{"compound": "LiSr₂CuO₄", "space_group": "P4/mmm", "method": "HSE06", "formation energy per atom [eV per atom]": -1.94}
{"compound": "CrAu₃", "space_group": "Pm3̄m", "system": "-2% (001) biaxial strain", "method": "r²SCAN", "cell volume per atom [Å^3/atom]": 16.9}
{"compound": "Nb₂CoZn₃", "space_group": "P6₃/mmc", "method": "r²SCAN", "worst-axis ρ0λ [×10⁻¹⁶ Ω m²]": 17.6}
{"compound": "Ga2AlTe3", "space_group": "C2/m", "method": "HSE06", "formation energy per atom [eV per atom]": -0.49}
{"compound": "K₂VCl₄F", "space_group": "P4/mmm", "method": "r²SCAN+U+rVV10 shifted to the HSE06 gap", "static refractive index n(0)": 1.65, "ε∞": 2.72, "refractive index at a wavelength of 589 nm": 1.67, "optical birefringence (λ → ∞)": 0.099, "optical birefringence at 589 nm": 0.111, "reciprocal dispersive power": 35}
{"compound": "NaLi2Nb3N6", "space_group": "C2/m", "method": "r²SCAN shifted to the HSE06 gap", "computed E_onset − Eg [eV]": 0.30, "direct-transition absorption onset at α = 10 × 10⁴ cm⁻¹ [eV]": 2.29, "absorption coefficient at 589 nm from direct transitions [per μm]": 0.097, "maximum theoretical PV efficiency for a 0.5-micrometer-thick absorber (direct absorption only) [%]": 16.3}
{"compound": "Li₃Lu₂ScPt₃Si₃", "space_group": "Imm2", "method": "r²SCAN", "cell volume per atom [Å^3/atom]": 15.5}
{"compound": "ZrCu₂P₂", "space_group": "P3̄m1", "method": "r²SCAN + SOC", "remark": "The undoped crystal's own electrons and holes change the coefficient by 10 μV/K or more up to 10²¹ per cm³ at 300 K, up to 10²¹ at 600 K and up to 10²¹ at 900 K, and the second set's often at heavier doping and lower temperature too. Those values, of which some even have their sign reversed, hang on the overlap, and on giving electrons and holes the same relaxation time. r2SCAN can close a real gap. HSE06 gives these bands no gap", "S_undoped(300 K) with DOS scattering [μV/K]": 2, "S_undoped(600 K) with DOS scattering [μV/K]": 7, "S_undoped(900 K) with DOS scattering [μV/K]": 12}
{"compound": "CuZrTiO5", "space_group": "P212121", "method": "r²SCAN and HSE06", "ε∞": 4.86, "ionic contribution to the dielectric constant": 16.8, "index of refraction": 2.20, "optical birefringence": 0.129, "sub-gap reflectivity R": 0.141, "electronic part of the polarisability (αel) [Å³ per formula unit]": 11.9}
{"compound": "Mn₅FeGe₃", "space_group": "P6₃/mcm", "method": "r²SCAN", "remark": "the magnetic order is undecided", "magnetization M [μ_B/atom]": 0.00}
{"compound": "K₃MnBr₅", "space_group": "I4/mcm", "method": "r²SCAN+U+rVV10 shifted to the HSE06 gap", "static refractive index n(0)": 1.72, "ε∞": 2.97, "refractive index at a wavelength of 589 nm": 1.76, "optical birefringence (λ → ∞)": 0.015, "optical birefringence at 589 nm": 0.017, "reciprocal dispersive power": 33}
{"compound": "SrMgZn₁₇", "space_group": "R3m", "method": "r²SCAN", "reflectance trough wavelength [nm]": 740, "reflectivity at the bottom of the spectral dip [%]": 73}
{"compound": "Mn₃Ge₂ (101̄1)", "space_group": "R3̄m", "system": "film thickness 8.4 Å", "method": "GGA-PBEsol", "remark": "doubtful", "electron work function [eV]": 4.69}
{"compound": "Ba₂Ag₃InSn₄", "space_group": "P4̄m2", "method": "r²SCAN", "magnitude of the In quadrupole coupling constant [MHz]": 119, "In NQR frequency ν_NQR (highest line) [MHz]": 19.8}
{"compound": "NaCa₂SbBr₈", "space_group": "P2/m", "method": "r²SCAN + SOC", "valence-band spin splitting Δv [meV]": 0.00, "spin-splitting coefficient αVB [eV Å]": 0.00, "conduction-band spin splitting [meV]": 0.00, "spin-splitting coefficient α for conduction electrons [eV Å]": 0.00}
{"compound": "V4C", "space_group": "I41/amd", "method": "r²SCAN", "n(V 3d) per atom summed over filled states": 3.9, "V 3d-band center vs. EF (occupied states) [eV]": -1.85, "n(C 2p) per atom summed over filled states": 3.4, "C 2p-band center vs. EF (occupied states) [eV]": -4.51}
{"compound": "antiperovskite Fe₃RhN", "space_group": "Pm3̄m", "method": "HSE06", "computed energy band gap [eV]": 0.00}
{"compound": "NiZrO₃", "space_group": "R3̄", "method": "r²SCAN+rVV10", "cell volume per atom [Å^3/atom]": 11.2}
{"compound": "Zn2NI", "space_group": "P63/mmc", "system": "at 0.5 GPa", "method": "rev-vdW-DF2", "cell volume per atom [Å^3/atom]": 17.0}
{"compound": "FePdCu2", "space_group": "P4mm", "system": "+2% uniaxial strain along [100]", "method": "HSE06", "cell volume per atom [Å^3/atom]": 13.3}
{"compound": "α-LaB₃O₆", "system": "B interstitial (Bᵢ)", "method": "r²SCAN with HSE06 band edges", "remark": "further charges may be stable", "(1+/1-) CTL above the VBM [eV]": 4.25, "(1+/1-) CTL below the CBM [eV]": 3.15, "(1-/2-) CTL above the VBM [eV]": 5.87, "(1-/2-) CTL below the CBM [eV]": 1.52, "(2-/3-) CTL above the VBM [eV]": 6.08}
{"compound": "C₈H₅NO₅", "space_group": "P2₁/c", "method": "r²SCAN+rVV10", "m*h,∥c [mₑ]": 3.1, "effective hole mass parallel to b [mₑ]": 24}
{"compound": "crystalline W₃AlC₄/a-HfO₂, with 7 interfacial O atoms per nm²", "method": "r²SCAN with HSE06 band edges", "remark": "a learned potential made the glass; doubtful", "p-type barrier height [eV]": 3.852}
{"compound": "Y₀.₂₅Ga₁.₇₅Se₃", "space_group": "Cc", "system": "disordered solid solution", "method": "r²SCAN", "remark": "The cell didn't keep the structure that is given, since its atoms moved up to 1.1 Å from their sites, so its values are those of a distorted form", "average Ga–Se bond length [angstrom]": 2.44, "average Y–Se bond length [angstrom]": 2.75}
{"compound": "CrNi₁₂In₃", "space_group": "P4/mmm", "method": "r²SCAN", "formation energy per atom [eV per atom]": -0.03}
{"compound": "YAl₃N₄ (313̄)", "space_group": "Cm", "system": "N-terminated, with YAl₃N₂ beneath, from the bulk band edges", "method": "r²SCAN", "conduction band minimum below the vacuum level [eV]": 1.38}
{"compound": "CoCuAl6", "space_group": "P-6m2", "method": "LAK", "remark": "doubtful", "electronic density of states near the Fermi level (within about 0.2 eV) [states/eV per atom]": 0.346}
{"compound": "SrGeSe2", "space_group": "Pmc21", "method": "r²SCAN+rVV10 and r²SCAN", "highest thickness-shear piezoelectric coupling K² [%]": 1.5, "maximum e31,f [C m⁻²]": 0.32, "max. energy harvesting FoM [GPa]": 0.36}
{"compound": "YBi₂TaO₈", "space_group": "Cmmm", "method": "r²SCAN", "formation energy per atom [eV per atom]": -2.21}
{"compound": "Pm3̄m ScRh₃ (100)/Fm3̄m tantalum nitride (100) interface", "method": "r²SCAN+rVV10", "interfacial work of separation [J/m2]": 4.04, "shortest distance across the interface [angstrom]": 2.32, "Φ(ScRh₃) − Φ(TaN) [eV]": 1.87}
{"compound": "Ba3TlBr", "space_group": "P21/m", "system": "at 300 K", "method": "r²SCAN+rVV10", "frequency at which the normalised accumulated lattice thermal conductivity reaches 50% [cm-1]": 21, "frequency at which the normalised accumulated lattice thermal conductivity reaches 90% [cm-1]": 62}
{"compound": "LiSr2Ge3", "space_group": "Fmmm", "method": "r²SCAN", "principal EFG component Vzz at the Li site [×10²¹ V/m²]": 0.20, "ηQ(Li)": 0.08, "magnitude of the Li quadrupole coupling constant [MHz]": 0.191, "Li NQR frequency ν_NQR (highest line) [MHz]": 0.096}